According to r²SCAN, Ti4N3 (titanium nitride) (Cmmm) has an energy above the convex hull of 14 meV per atom, an E_coh per atom of 6.48 eV/atom, a Fermi-level density of states of 0.52 per eV per atom, a γ_band of 8.61 mJ/(mol K²) and a density of 5.17 g/cc. According to r²SCAN, Ni8GaB2 (C2/m) has an energy above the convex hull of 82 meV per atom, an E_coh per atom of 4.97 eV/atom, a Fermi-level density of states of 0.59 per eV per atom, a γ_band of 15.3 mJ/(mol K²) and a density of 8.49 g/cc.